Simulation summary

## BaMgBiI in R3̄m, #166
HSE06 results
calculated layer band gap: 1.76 eV